Computed values

Crystal  Symmetry  Method  Remark  Result
huntite-type ErAl3(BO3)4  -  r²SCAN  -  C11 427 GPa; C12 213 GPa; C13 99.0 GPa; C33 283 GPa; C44 76.1 GPa; C14 26.1 GPa
LiSrBrCl2  P2_1/m  r²SCAN+rVV10  -  m_e* (DOS) 0.41 mₑ; electron effective density of states (Nc) at 300 K 6.6e+18 cm⁻³; energy separation to the next conduction band 0.30 eV; m_h* 3.1 mₑ; m*_DOS,h 3.4 mₑ; N_V (300 K) 1.6e+20 cm⁻³
Sr2ZnN2(110)/KI(110) heterojunction  -  r²SCAN+rVV10 with HSE06 band edges  -  valence-band edge of Sr2ZnN2 above that of KI 2.26 eV; conduction-band edge of Sr2ZnN2 above that of KI -0.832 eV
Ti2Ta3Ru  P6_3/mmc  r²SCAN  -  cell volume per atom 17.8 Å³ per atom
Sr2Pd3Ge5  Ibam  r²SCAN  -  Pd 4d orbital occupancy per atom 9.3; occupied Pd 4d band center relative to the Fermi level -3.61 eV; Ge 4s orbital occupancy per atom 1.5; occupied Ge 4s band center relative to the Fermi level -8.53 eV; Ge 4p orbital occupancy per atom 2.9; occupied Ge 4p band center relative to the Fermi level -3.12 eV
Sc3Au4Zn2In2  P-3m1  r²SCAN  -  electric field gradient V_zz at Zn 6.33 ×10²¹ V/m²; η_Q(Zn) 0.00; modulus of the zinc nuclear quadrupole coupling e²Qq/h 18.7 MHz; highest pure quadrupole resonance frequency of zinc 5.60 MHz; electric field gradient V_zz at In 1.17 ×10²¹ V/m²; η_Q(In) 0.00
Zr4MoRu3  P4/mmm  r²SCAN  -  mean Zr Bader volume 13.5 Å3; mean Mo Bader volume 21.7 Å3; mean Ru Bader volume 21.8 Å3
La2Cu3ZnGa4  P-4m2  r²SCAN  -  ε_2 at 3 eV excluding the intraband (Drude) term 9.7; ε_2 at 5 eV excluding the intraband (Drude) term 8.5
CaCdW2O8  C2/m  PBE0  -  calculated bandgap energy 6.56 eV
MgPtO3  Cmcm  r²SCAN  -  electric field gradient V_zz at Mg -1.23 ×10²¹ V/m²; η_Q(Mg) 0.94; modulus of the magnesium nuclear quadrupole coupling e²Qq/h 5.90 MHz; highest pure quadrupole resonance frequency of magnesium 1.58 MHz
Li2PO2N  Cmc21  r²SCAN  -  cell volume per atom 9.5 Å³ per atom
amorphous 74.2SiO2-25.8Al2O3 (mol%)  -  HSE  a learned potential made the glass  calculated band gap including tail states 5.825 eV